r²SCAN+rVV10 with HSE06 band edges gives O on Se's site in Ba2OSe (Pmn21) a no-phonon line energy for electron trapping by the defect in charge state +1 of 2.52 eV, a Franck–Condon shift for electron capture at charge +1 of 0.79 eV, an average phonon energy for electron capture in charge state +1 of 18 meV, a lower limit on the Huang–Rhys factor for electron capture by a center of charge +1 of 43.3, a classical barrier for electron capture by multiphonon emission at a center of charge +1 of 0.95 eV and an emission maximum assuming radiative electron capture by a center of charge +1 of 1.73 eV.

r²SCAN with HSE06 band edges predicts that Ce on Ca's site in Ca2LaNbO6 (Pc) (site 2a at 0.23 0.25 0.75) (remark: further charges may be stable) has a zero-phonon transition energy for hole capture by the q = +1 defect of 3.49 eV, a Franck-Condon shift dFC for capture of a hole by a center of charge +1 of 1.03 eV, an average phonon energy ⟨ħω⟩ for hole trapping at a defect of charge +1 of 73 meV, a Huang–Rhys factor (lower bound) for hole capture in the +1 charge state of 14.1, a classical energy barrier for hole capture by multiphonon emission at charge +1 of 1.47 eV and a PL band maximum ħω_max for radiative capture of a VBM hole in charge state +1 of 2.46 eV.

r²SCAN with HSE06 band edges predicts that tin on the indium site in rhombohedral WIn6O12 (R-3, #148) (remark: further charges may be stable) has a zero-phonon transition energy for hole capture by the q = 0 defect of 3.47 eV, a Franck-Condon shift dFC for capture of a hole by a center of charge 0 of 1.01 eV, an average phonon energy ⟨ħω⟩ for hole trapping at a defect of charge 0 of 60 meV, a Huang–Rhys factor (lower bound) for hole capture in the 0 charge state of 16.8, a classical energy barrier for hole capture by multiphonon emission at charge 0 of 1.50 eV and a PL band maximum ħω_max for radiative capture of a VBM hole in charge state 0 of 2.46 eV.

r²SCAN with HSE06 band edges gives nitrogen on the silicon site in monoclinic Ir3Si5 (P21/c, #14) (4e Wyckoff site, (x, y, z) = (0.45, 0.22, 0.31)) a zero-phonon transition energy for hole capture by the q = -2 defect of 1.20 eV, a Franck-Condon shift dFC for capture of a hole by a center of charge -2 of 0.23 eV, an average phonon energy ⟨ħω⟩ for hole trapping at a defect of charge -2 of 34 meV, a Huang–Rhys factor (lower bound) for hole capture in the -2 charge state of 7.0, a classical energy barrier for hole capture by multiphonon emission at charge -2 of 1.00 eV and a PL band maximum ħω_max for radiative capture of a VBM hole in charge state -2 of 0.97 eV.

r²SCAN with HSE06 band edges gives a selenium vacancy defect in tetragonal AlAg2BSe4 (I-4, #82) a zero-phonon transition energy for hole capture by the q = -1 defect of 1.70 eV, a Franck-Condon shift dFC for capture of a hole by a center of charge -1 of 0.36 eV, an average phonon energy ⟨ħω⟩ for hole trapping at a defect of charge -1 of 34 meV, a Huang–Rhys factor (lower bound) for hole capture in the -1 charge state of 10.4, a classical energy barrier for hole capture by multiphonon emission at charge -1 of 1.27 eV and a PL band maximum ħω_max for radiative capture of a VBM hole in charge state -1 of 1.34 eV.

r²SCAN+rVV10 with HSE06 band edges predicts that a phosphorus interstitial in orthorhombic In2Sr3P4 (Pnnm, #58) has a no-phonon line energy for electron trapping by the defect in charge state +1 of 0.82 eV, a Franck–Condon shift for electron capture at charge +1 of 0.42 eV, an average phonon energy for electron capture in charge state +1 of 24 meV, a lower limit on the Huang–Rhys factor for electron capture by a center of charge +1 of 17.3, a classical barrier for electron capture by multiphonon emission at a center of charge +1 of 0.09 eV and an emission maximum assuming radiative electron capture by a center of charge +1 of 0.40 eV.

r²SCAN with HSE06 band edges predicts that Li on Sr's site in SrGeO3 (P-1) (site 2i at 0.42 0.84 0.99) (remark: further charges may be stable) has a no-phonon line energy for electron trapping by the defect in charge state 0 of 3.67 eV, a Franck–Condon shift for electron capture at charge 0 of 1.23 eV, an average phonon energy for electron capture in charge state 0 of 55 meV, a lower limit on the Huang–Rhys factor for electron capture by a center of charge 0 of 22.5, a classical barrier for electron capture by multiphonon emission at a center of charge 0 of 1.21 eV and an emission maximum assuming radiative electron capture by a center of charge 0 of 2.44 eV.

r²SCAN with HSE06 band edges gives La on Ba's site in Ba2PtZrO6 (Fm-3m) (remark: further charges may be stable) a zero-phonon transition energy for hole capture by the q = 0 defect of 2.70 eV, a Franck-Condon shift dFC for capture of a hole by a center of charge 0 of 0.96 eV, an average phonon energy ⟨ħω⟩ for hole trapping at a defect of charge 0 of 77 meV, a Huang–Rhys factor (lower bound) for hole capture in the 0 charge state of 12.5, a classical energy barrier for hole capture by multiphonon emission at charge 0 of 0.79 eV and a PL band maximum ħω_max for radiative capture of a VBM hole in charge state 0 of 1.74 eV.